Calculated properties

Be5Se4S (R3m) by r2SCAN+rVV10, harmonic => phonon zero-point energy computed with the r2SCAN functional 64.0 meV/atom, vibrational contribution to the entropy at 298 K using the r²SCAN functional 202 J/(mol K)
Zn3Mg2TeS4 (I-4m2) by r2SCAN, harmonic => phonon zero-point energy computed with the r2SCAN functional 38.2 meV/atom, vibrational contribution to the entropy at 298 K using the r²SCAN functional 309 J/(mol K)
CuGeAs2 (I-42d) by r2SCAN, harmonic => phonon zero-point energy computed with the r2SCAN functional 31.0 meV/atom, vibrational contribution to the entropy at 298 K using the r²SCAN functional 138.4 J/(mol K)
Bi3Sn2Cd2P (C2) by r2SCAN+rVV10, harmonic => phonon zero-point energy computed with the r2SCAN functional 21.6 meV/atom, vibrational contribution to the entropy at 298 K using the r²SCAN functional 376.0 J/(mol K)
GaAgTeSe (I212121), element: Ag by r2SCAN, harmonic => phonon zero-point energy computed with the r2SCAN functional 23.1 meV/atom, vibrational contribution to the entropy at 298 K using the r²SCAN functional 173.2 J/(mol K), average vibrational frequency of Ag (r2SCAN) 73 cm-1, mean force constant of Ag (r2SCAN) 45 N/m
CuBa10B5N12 (C2/m) by r2SCAN+rVV10, harmonic => phonon zero-point energy computed with the r2SCAN functional 65.6 meV/atom, vibrational contribution to the entropy at 298 K using the r²SCAN functional 851 J/(mol K)
Na2CdSiO4 (Pc) by r2SCAN, harmonic => phonon zero-point energy computed with the r2SCAN functional 68.9 meV/atom, vibrational contribution to the entropy at 298 K using the r²SCAN functional 171.2 J/(mol K)